Computed values

Q: What does r2SCAN+rVV10 give for Fm-3m PaAs(100) on P63/m LaBr3(10-11) (remark: this method failed a lab check: work of separation)?
A: The work of separation is 0.58 J/m².

Q: What does r2SCAN meta-GGA give for T-La2CuO4 (space group I4/mmm)?
A: The net magnetic moment is 0.0 μB per atom.

Q: What does r2SCAN+rVV10 give for CuTa₂Se₅ (space group Cmcm, No. 63)?
A: The colour CIELAB (L*) is 67, the colour CIELAB (a*) is 5, the colour CIELAB (b*) is 0.00 and the colour CIELAB (C*) is 5.

Q: What does r2SCAN+rVV10 give for HgH (space group Fddd, No. 70)?
A: The interband ε2 (0.5 eV) is 0.10, the interband ε2 (0.75 eV) is 0.17, the interband ε2 (1 eV) is 2.7, the interband ε2 (1.25 eV) is 14, the interband ε2 (1.5 eV) is 17 and the interband ε2 (2 eV) is 19.

Q: What does rVV10 give for LaHTeSe (space group Pm)?
A: The lowest optical phonon at the zone centre (negative if imaginary) is 45.02 cm⁻¹.

Q: What does r2SCAN with HSE06 band edges give for a Cl_O center in BaAu₂O₄ (space group I4₁/a, No. 88) (remark: further charges may be stable)?
A: The zero phonon line (hole capture at charge 0) is 2.15 eV, the relaxation energy (hole capture at charge 0) is 0.38 eV, the mean phonon energy (hole capture at charge 0) is 52 meV, the lower bound on the Huang Rhys factor (hole capture at charge 0) is 7.4, the classical barrier to nonradiative capture (hole capture at charge 0) is 2.04 eV and the emission peak if radiative (hole capture at charge 0) is 1.77 eV.

Task: estimate the r2SCAN+rVV10 result for Ba₄AgInI₂ (space group P2/m, No. 10).
Answer: volume 44 Å³ per atom

Task: estimate the r2SCAN+rVV10 result for CuScTe₂ (space group P2/m, No. 10).
Answer: elastic constant (C11) 85.9 GPa, elastic constant (C12) 32.5 GPa, elastic constant (C13) 30.4 GPa, elastic constant (C22) 100 GPa, elastic constant (C23) 36.3 GPa and elastic constant (C33) 93.5 GPa

Q: What does BEEF-vdW give for RuNi₂Cu (space group P4/mmm, No. 123)?
A: The density of states within about 0.2 eV of the Fermi level is 1.220 states/eV per atom and the mean Fermi velocity is 2.418 10⁵ m/s.

Q: What does r2SCAN meta-GGA give for Y8CN3S3 (space group R-3m)?
A: The electrons per atom (filled shells, Y 4d) is 1.7, the band centre from the Fermi level (filled shells, Y 4d) is -3.04 eV, the electrons per atom (filled shells, C 2p) is 3.3, the band centre from the Fermi level (filled shells, C 2p) is -2.31 eV, the electrons per atom (filled shells, N 2p) is 4.2 and the band centre from the Fermi level (filled shells, N 2p) is -3.65 eV.

Task: estimate the r2SCAN meta-GGA result for the (111) face of Bi₄V₂O₁₁ (space group Cm, No. 8) (a half layer of O termination above Bi and Bi).
Answer: mean surface energy 0.47 J/m², filled surface states above valence top 0.12 eV, empty surface states below conduction bottom 0.43 eV and mean tensile surface stress averaged over directions 0.3 N/m

Q: What does r2SCAN meta-GGA give for ZrCo₄Ni (space group F4̄3m, No. 216)?
A: The density is 8.51 g/cm³.